DFT results

We ran r2SCAN+rVV10 on IrPbF7 (space group P-1, #2) and found that its mean atoms-in-molecules (AIM) charge on Pb is 1.67 e, its mean atoms-in-molecules (AIM) charge on Ir is 2.52 e and its mean atoms-in-molecules (AIM) charge on F is -0.60 e.
When In3Tl5Se8 (space group P-42m, #111) is calculated with r2SCAN+rVV10, the mean atoms-in-molecules (AIM) charge on Tl is 0.60 e, the mean atoms-in-molecules (AIM) charge on In is 1.12 e and the mean atoms-in-molecules (AIM) charge on Se is -0.80 e.
When C10H14O3 (space group P2_1, #4) is calculated with r2SCAN+rVV10, the mean atoms-in-molecules (AIM) charge on C is 0.27 e, the mean atoms-in-molecules (AIM) charge on H is 0.07 e and the mean atoms-in-molecules (AIM) charge on O is -1.20 e.
When Cu2CeLaO2Te2 (space group P4mm, #99) is calculated with r2SCAN, the mean atoms-in-molecules (AIM) charge on La is 2.01 e, the mean atoms-in-molecules (AIM) charge on Ce is 1.99 e, the mean atoms-in-molecules (AIM) charge on Cu is 0.23 e, the mean atoms-in-molecules (AIM) charge on O is -1.35 e and the mean atoms-in-molecules (AIM) charge on Te is -0.88 e.
We ran r2SCAN on HfCuKS3 (space group Cmcm, #63) and found that its mean atoms-in-molecules (AIM) charge on K is 0.84 e, its mean atoms-in-molecules (AIM) charge on Cu is 0.44 e, its mean atoms-in-molecules (AIM) charge on Hf is 2.23 e and its mean atoms-in-molecules (AIM) charge on S is -1.17 e.
We ran r2SCAN on LaCu2Ga2 (space group I4/mmm) and found that its mean atoms-in-molecules (AIM) charge on La is 1.55 e, its mean atoms-in-molecules (AIM) charge on Cu is -0.62 e and its mean atoms-in-molecules (AIM) charge on Ga is -0.16 e.
When NpCa2LiO6 (space group R3, #146) is calculated with r2SCAN, the mean atoms-in-molecules (AIM) charge on Li is 0.92 e, the mean atoms-in-molecules (AIM) charge on Ca is 1.61 e, the mean atoms-in-molecules (AIM) charge on Np is 2.85 e and the mean atoms-in-molecules (AIM) charge on O is -1.16 e.
When Bi2Te2O7 (space group C2/m) is calculated with r2SCAN, the mean atoms-in-molecules (AIM) charge on Bi is 1.96 e, the mean atoms-in-molecules (AIM) charge on Te is 2.40 e and the mean atoms-in-molecules (AIM) charge on O is -1.25 e.
When InTlBr3 (space group P2_1/c, #14) is calculated with r2SCAN+rVV10, the mean atoms-in-molecules (AIM) charge on Tl is 0.71 e, the mean atoms-in-molecules (AIM) charge on In is 1.00 e and the mean atoms-in-molecules (AIM) charge on Br is -0.57 e.
When Y2CoS2O14Te2 (space group P-1, #2) is calculated with r2SCAN+U, the mean atoms-in-molecules (AIM) charge on Y is 2.36 e, the mean atoms-in-molecules (AIM) charge on Co is 1.45 e, the mean atoms-in-molecules (AIM) charge on Te is 2.41 e, the mean atoms-in-molecules (AIM) charge on S is 4.11 e and the mean atoms-in-molecules (AIM) charge on O is -1.37 e.
We ran r2SCAN+U on Ta2PuO7 (space group C2/m, #12) and found that its mean atoms-in-molecules (AIM) charge on Pu is 2.57 e, its mean atoms-in-molecules (AIM) charge on Ta is 3.04 e and its mean atoms-in-molecules (AIM) charge on O is -1.24 e.
We ran r2SCAN on ZnTa4Si (space group P4/mcc, #124) and found that its mean atoms-in-molecules (AIM) charge on Ta is 0.62 e, its mean atoms-in-molecules (AIM) charge on Zn is -1.08 e and its mean atoms-in-molecules (AIM) charge on Si is -1.39 e.
We ran r2SCAN+rVV10 on Bi4Y3Ca (space group P2/c, #13) and found that its mean atoms-in-molecules (AIM) charge on Ca is 1.39 e, its mean atoms-in-molecules (AIM) charge on Y is 1.70 e and its mean atoms-in-molecules (AIM) charge on Bi is -1.62 e.
When ScNi4Ga2 (space group Fmmm) is calculated with r2SCAN, the mean atoms-in-molecules (AIM) charge on Sc is 1.56 e, the mean atoms-in-molecules (AIM) charge on Ni is -0.38 e and the mean atoms-in-molecules (AIM) charge on Ga is -0.01 e.
When SbSCl9 (space group C2/m) is calculated with r2SCAN+rVV10, the mean atoms-in-molecules (AIM) charge on Sb is 2.36 e, the mean atoms-in-molecules (AIM) charge on S is 0.97 e and the mean atoms-in-molecules (AIM) charge on Cl is -0.37 e.
When SnHfNa2S4 (space group P2/m, #10) is calculated with r2SCAN, the mean atoms-in-molecules (AIM) charge on Na is 0.87 e, the mean atoms-in-molecules (AIM) charge on Hf is 2.23 e, the mean atoms-in-molecules (AIM) charge on Sn is 1.13 e and the mean atoms-in-molecules (AIM) charge on S is -1.27 e.
When Ga10NiSr3 (space group Pmmm, #47) is calculated with r2SCAN, the mean atoms-in-molecules (AIM) charge on Sr is 1.35 e, the mean atoms-in-molecules (AIM) charge on Ni is -0.53 e and the mean atoms-in-molecules (AIM) charge on Ga is -0.35 e.
We ran r2SCAN on AgCuLa2 (space group Pmn2_1, #31) and found that its mean atoms-in-molecules (AIM) charge on La is 1.19 e, its mean atoms-in-molecules (AIM) charge on Cu is -1.10 e and its mean atoms-in-molecules (AIM) charge on Ag is -1.27 e.
When VNaRbTe3 (space group Cmcm, #63) is calculated with r2SCAN+rVV10, the mean atoms-in-molecules (AIM) charge on Rb is 0.83 e, the mean atoms-in-molecules (AIM) charge on Na is 0.83 e, the mean atoms-in-molecules (AIM) charge on V is 1.21 e and the mean atoms-in-molecules (AIM) charge on Te is -0.96 e.
We ran r2SCAN on Rh3YSiB (space group P-6m2, #187) and found that its mean atoms-in-molecules (AIM) charge on Y is 1.81 e, its mean atoms-in-molecules (AIM) charge on Rh is -0.83 e, its mean atoms-in-molecules (AIM) charge on Si is 0.79 e and its mean atoms-in-molecules (AIM) charge on B is -0.13 e.
When Ti4NiS8 (space group R-3m, #166) is calculated with r2SCAN, the mean atoms-in-molecules (AIM) charge on Ni is 0.89 e, the mean atoms-in-molecules (AIM) charge on Ti is 1.80 e and the mean atoms-in-molecules (AIM) charge on S is -1.01 e.
When Ir2TiSc (space group P4/mmm, #123) is calculated with r2SCAN, the mean atoms-in-molecules (AIM) charge on Sc is 1.61 e, the mean atoms-in-molecules (AIM) charge on Ti is 1.60 e and the mean atoms-in-molecules (AIM) charge on Ir is -1.61 e.
When W2O13P3 (space group P-1, #2) is calculated with r2SCAN+U, the mean atoms-in-molecules (AIM) charge on W is 3.08 e, the mean atoms-in-molecules (AIM) charge on P is 3.91 e and the mean atoms-in-molecules (AIM) charge on O is -1.38 e.
We ran r2SCAN on Ba2BiTaO6 (space group C2/m) and found that its mean atoms-in-molecules (AIM) charge on Ba is 1.59 e, its mean atoms-in-molecules (AIM) charge on Bi is 1.94 e, its mean atoms-in-molecules (AIM) charge on Ta is 2.98 e and its mean atoms-in-molecules (AIM) charge on O is -1.35 e.
We ran r2SCAN on AlCaSr2 (space group P4/mmm, #123) and found that its mean atoms-in-molecules (AIM) charge on Sr is 1.12 e, its mean atoms-in-molecules (AIM) charge on Ca is -0.34 e and its mean atoms-in-molecules (AIM) charge on Al is -1.91 e.
When PdLiKF5 (space group C2/c, #15) is calculated with r2SCAN, the mean atoms-in-molecules (AIM) charge on K is 0.91 e, the mean atoms-in-molecules (AIM) charge on Li is 0.92 e, the mean atoms-in-molecules (AIM) charge on Pd is 1.60 e and the mean atoms-in-molecules (AIM) charge on F is -0.69 e.
We ran r2SCAN on MnY6Ge2S14 (space group P3, #143) and found that its mean atoms-in-molecules (AIM) charge on Y is 2.05 e, its mean atoms-in-molecules (AIM) charge on Mn is 1.22 e, its mean atoms-in-molecules (AIM) charge on Ge is 1.44 e and its mean atoms-in-molecules (AIM) charge on S is -1.17 e.
We ran r2SCAN on Ca2IrBiN (space group P4/mmm) and found that its mean atoms-in-molecules (AIM) charge on Ca is 1.43 e, its mean atoms-in-molecules (AIM) charge on Ir is -0.26 e, its mean atoms-in-molecules (AIM) charge on Bi is -1.26 e and its mean atoms-in-molecules (AIM) charge on N is -1.33 e.
We ran r2SCAN on In3NiSc12 (space group P4/mmm, #123) and found that its mean atoms-in-molecules (AIM) charge on Sc is 0.89 e, its mean atoms-in-molecules (AIM) charge on Ni is -2.76 e and its mean atoms-in-molecules (AIM) charge on In is -2.41 e.
We ran r2SCAN on Rh5TiMg4 (space group P4/mmm, #123) and found that its mean atoms-in-molecules (AIM) charge on Mg is 1.58 e, its mean atoms-in-molecules (AIM) charge on Ti is 1.53 e and its mean atoms-in-molecules (AIM) charge on Rh is -1.57 e.
We ran r2SCAN+rVV10 on ZrBa2Te4 (space group P2_1/m, #11) and found that its mean atoms-in-molecules (AIM) charge on Ba is 1.44 e, its mean atoms-in-molecules (AIM) charge on Zr is 1.68 e and its mean atoms-in-molecules (AIM) charge on Te is -1.14 e.
When C8H5F (space group P2_1, #4) is calculated with r2SCAN+rVV10, the mean atoms-in-molecules (AIM) charge on C is 0.02 e and the mean atoms-in-molecules (AIM) charge on F is -0.69 e.